First-principles data

r2SCAN+rVV10 predicts that ThCu2K2Se4 (C2/m, No. 12) has an electric field gradient (EFG) V_zz at potassium nuclei of -0.66 ×10²¹ V/m², an EFG asymmetry parameter η at the K site of 0.31, a modulus of the potassium nuclear quadrupole coupling e²Qq/h of 0.962 MHz, a position of the highest-frequency peak in the potassium NQR spectrum of 0.488 MHz, an electric field gradient (EFG) V_zz at copper nuclei of 1.49 ×10²¹ V/m² and an EFG asymmetry parameter η at the Cu site of 0.45.